r2SCAN+rVV10 run on Zn3InAlSe6 (R3) finished: G = 24.4 GPa, E-modulus = 62.5 GPa, ν = 0.28, crystallographic density Dx = 5.04 g cm⁻³, modulus of hydrostatic compression = 47.2 GPa, universal anisotropic index = 0.25
DFT-r2SCAN run on SrCu3Hf4O12 (Im-3) finished: G = 104 GPa, E-modulus = 267 GPa, ν = 0.29, crystallographic density Dx = 8.42 g cm⁻³, modulus of hydrostatic compression = 209 GPa, universal anisotropic index = 0.18
DFT-r2SCAN run on C14 MoBe2 (P6_3/mmc) finished: G = 163 GPa, E-modulus = 386 GPa, ν = 0.19, crystallographic density Dx = 6.09 g cm⁻³, modulus of hydrostatic compression = 206 GPa, universal anisotropic index = 0.00 [experimental value: density = 6.058 g/cm³ (X-ray density)]
r2SCAN+rVV10 run on rhombohedral As2Te3 finished: G = 23 GPa, E-modulus = 55 GPa
DFT-r2SCAN run on Sr2CaPt7B2 (R-3m) finished: G = 65.3 GPa, E-modulus = 170 GPa, ν = 0.30, crystallographic density Dx = 13 g cm⁻³, modulus of hydrostatic compression = 144 GPa, universal anisotropic index = 0.37
r2SCAN+rVV10 run on Lu5Pd2Bi (I4/mcm) finished: G = 28 GPa, E-modulus = 75 GPa